1. La3AlVSe7 in P63: r²SCAN+rVV10 and HSE06 (remark: signs depend on the cell's orientation) e14 -0.06 C m⁻², e15 0.14 C m⁻², e31 0.24 C m⁻², e33 -1.19 C m⁻²
2. Ag2InAlSe4 in I-4: r²SCAN+rVV10 and r²SCAN (remark: signs depend on the cell's orientation) e14 0.33 C m⁻², e15 -0.01 C m⁻², e31 -0.03 C m⁻², e36 0.15 C m⁻²
3. ordered MgTe0.2Se0.8 in P3m1, No. 156: r²SCAN+rVV10 and r²SCAN (remark: signs depend on the cell's orientation) e15 0.15 C m⁻², e22 -0.03 C m⁻², e31 0.18 C m⁻², e33 -0.47 C m⁻²
4. GaPO3Se in P1: r²SCAN (remark: signs depend on the cell's orientation) e31 0.10 C m⁻², e32 0.01 C m⁻², e33 -0.36 C m⁻², e34 -0.05 C m⁻², e35 0.11 C m⁻², e36 -0.10 C m⁻²
5. BiGa2Al(BO3)4 in C2: r²SCAN (remark: signs depend on the cell's orientation) e14 0.21 C m⁻², e16 -0.04 C m⁻², e21 -0.42 C m⁻², e22 0.53 C m⁻², e23 -0.02 C m⁻², e25 0.16 C m⁻²
6. MgCd3Se4 in P-43m: r²SCAN+rVV10 and r²SCAN (remark: signs depend on the cell's orientation) e14 0.23 C m⁻²
7. BiSb3Te6 in Cm, No. 8: r²SCAN+rVV10 and r²SCAN (remark: signs depend on the cell's orientation) e31 0.09 C m⁻², e32 -0.20 C m⁻², e33 0.28 C m⁻², e35 -0.22 C m⁻²
8. Zn3BeO4 in I-42m: r²SCAN (remark: signs depend on the cell's orientation) e14 -0.75 C m⁻², e36 -0.69 C m⁻²